Mn5FeIr2Ge (Pmn21) by r²SCAN -> volumetric mass density 10.68 g/cc, decomposition energy (negative if stable) 88 meV/atom, cohesive energy 4.57 eV/atom, DOS at EF 0.54 per eV per atom
Be4KSbO7 (P3m1) by r²SCAN -> volumetric mass density 4.13 g/cc, decomposition energy (negative if stable) 108 meV/atom, cohesive energy 5.39 eV/atom
ReHf (Pm-3m), wavelength: 800, thickness: 10 by GGA-PBEsol -> minimum plasma energy over polarizations 7.79 eV, reflectance at 800 nm 79 %, quasi-static Q_LSPR (−ε1/ε2) at 800 nm 1.82, lightness index L* 69, a* (redness/greenness) 1, b* -9
K3NiF6 (I4/m) by r²SCAN+U -> volumetric mass density 3.08 g/cc, decomposition energy (negative if stable) 3 meV/atom
InAlSb2 (P-4m2) by GGA-PBEsol -> a-axis length 4.487 Å, lattice parameter c 6.323 Å, volumetric mass density 5.026 g/cc, ⟨dNN⟩ 2.716 Å, distance from indium to the closest atom in its first coordination shell 2.805 Å, largest In–ligand distance in the first coordination shell 2.805 Å
Na7H2P3O12 (Pc) by HSE -> theoretical Eg 5.63 eV
hexagonal La2O2S (P-3m1), P = 6 GPa by HSE06@PBE -> theoretical Eg 4.50 eV
Ni3Mn2Ge3 (P63/mcm) by r²SCAN -> volumetric mass density 7.50 g/cc, cohesive energy 4.20 eV/atom, DOS at EF 0.35 per eV per atom